Calculated properties

crystal  symmetry  theory  result
rhombohedral NaLi₂PuCl₆  R3, No. 146  DFT (r2SCAN)  energy offset ΔE to the next same-spin valence band 0.22 eV; depth of the opposite-spin valence-band top below the VBM 2.40 eV
TlNpGeO5  C2/c  DFT (r2SCAN)  energy offset ΔE to the next same-spin valence band 0.00 eV
CdCl<sub>8</sub>In<sub>2</sub>Np  P2/m  r2SCAN+rVV10  energy offset ΔE to the next same-spin valence band 0.01 eV
CsRb4P4  C2/m  r2SCAN+rVV10  energy offset ΔE to the next same-spin valence band 0.55 eV
Cl<sub>9</sub>GeMn<sub>2</sub>Tl<sub>3</sub>  P-3m1  r2SCAN+U+rVV10  energy offset ΔE to the next same-spin valence band 1.04 eV
Li2Cu2IrO6  C2/m  DFT (r2SCAN)  energy offset ΔE to the next same-spin valence band 0.12 eV
Co<sub>3</sub>NiO<sub>8</sub>  R-3m  r2SCAN+U+rVV10  energy offset ΔE to the next same-spin valence band 0.02 eV
FeS<sub>5</sub>Th<sub>2</sub>  C2/c  DFT (r2SCAN)  energy offset ΔE to the next same-spin valence band 0.30 eV
FeIn<sub>2</sub>Se<sub>4</sub>  I-42m  r2SCAN+rVV10  energy offset ΔE to the next same-spin valence band 0.65 eV
O<sub>12</sub>P<sub>3</sub>W<sub>2</sub>  P2<sub>1</sub>/c  r2SCAN+U  energy offset ΔE to the next same-spin valence band 0.00 eV
Ag3InF8  P1  DFT (r2SCAN)  energy offset ΔE to the next same-spin valence band 0.09 eV
Ca<sub>2</sub>Cs<sub>2</sub>NpS<sub>6</sub>  C2/m  r2SCAN+rVV10  energy offset ΔE to the next same-spin valence band 0.06 eV
Mn<sub>2</sub>O<sub>6</sub>SbV  P2<sub>1</sub>/c  r2SCAN+U  energy offset ΔE to the next same-spin valence band 0.00 eV
Li<sub>6</sub>O<sub>7</sub>V<sub>2</sub>  P-1  r2SCAN+U  energy offset ΔE to the next same-spin valence band 0.00 eV
Na<sub>3</sub>Ni<sub>2</sub>O<sub>6</sub>Sc  C2/m  r2SCAN+U  energy offset ΔE to the next same-spin valence band 0.02 eV
AgAs<sub>2</sub>O<sub>8</sub>Sr<sub>2</sub>  C2/m  DFT (r2SCAN)  energy offset ΔE to the next same-spin valence band 1.01 eV